At the r²SCAN level, Na3SbF6 (R3) shows a volume of the unit cell (hexagonal axes, 30 atoms) of 414.7 Å³ and a volume per atom of 13.82 Å³.